First-principles data

r²SCAN+rVV10 gives Sr3Th2PuAs6 (strontium thorium plutonium arsenide) (C2/m) a closest Pu–As contact distance of 2.93 Å, a closest Th–As contact distance of 2.98 Å and a closest Sr–As contact distance of 3.16 Å. a search for surface states (r²SCAN) gives Ag2InGaSeS3 (P1) (remark: may differ on a face or cut of like energy) a calculated energy depth to which empty surface states extend into the bandgap of 0.00 eV, a calculated extension of filled surface states into the gap from the valence band edge of 0.00 eV and a calculated total in-gap energy width of surface states of 0.00 eV. r2SCAN meta-GGA gives Cu2PdTe2Se (C2/m) an average volume per atom of 23.0 Å³ per atom. an independent-particle absorption spectrum (r²SCAN+rVV10, shifted to HSE06's gap) predicts that ZnAlAsS (R3m) (gap: HSE06, wavelength: 589, thickness: 500) has a calculated offset of the absorption edge above Eg of 0.60 eV, a real part of the complex refractive index at 589 nm of 2.72 and a Δn at 589 nm of 0.005. optB86b-vdW predicts that Hf2Mn2N (hafnium manganese nitride) (Cmmm) (cell parameters taken from Hf2Ti2N) has a net magnetic moment μ of 1.03 μB per atom. r2SCAN meta-GGA gives Ni6PtSb (nickel platinum antimonide) (P-6m2) a net magnetic moment μ of 0.40 μB per atom. HSE06 hybrid DFT predicts that Rb3Sc3ZrSe8 (rubidium scandium zirconium selenide) (R-3m) has a calculated minimum direct band gap of 1.85 eV, a calculated Eg^SOC of 1.69 eV and a calculated smallest same-k valence-to-conduction gap with SOC of 1.69 eV. r²SCAN+rVV10 gives Sr2GaGeSe5 (Cmc2_1) a mean Sr Bader volume of 19.0 Å^3, a mean Ga Bader volume of 14.2 Å^3, a mean Ge Bader volume of 16.7 Å^3 and a mean Se Bader volume of 32.1 Å^3. SevenNet-l3i5 (machine-learned potential) predicts that LiAgGa2S4 (lithium silver gallium sulfide) (I-42m) (+2.4% equibiaxial strain in (001), other strain components zero) has a strain energy Es of 8.087 meV/atom and an avg. in-plane stress (+ = tension) of 2.442 GPa. HSE06 hybrid DFT gives Li2V18O39 (lithium vanadium oxide) (C2/m) a calculated single-spin-channel band gap of 3.74 eV. PBEsol+U gives gamma-Ti3O5 a maximum polar-mode LO frequency ωLO of 827 cm^-1. MACE-MPA-0 (machine-learned potential) predicts that SrSc2O4 (Ama2) (+0.5% biaxial strain in the (010) plane) has an average volume per atom of 17.8 Å³ per atom. r2SCAN meta-GGA predicts that LaAl2CmO6 (Imm2) has an average volume per atom of 10.8 Å³ per atom. r2SCAN meta-GGA predicts that intermetallic Sc4Mg3Au (P4/mmm) has a Fermi-level DOS including spin-orbit effects of 0.68 per eV per atom. HSE06 hybrid DFT predicts that a neutral barium monovacancy in intermetallic Ba2CaMg3 (P4/mmm) (24-atom host supercell) has a DOS near EF (about ±0.4 eV) of 0.835 states/eV per atom. MVS predicts that Bi2SbS2 (C2/m) (+4.5% (001) biaxial strain) has a calculated bandgap of 0.67 eV.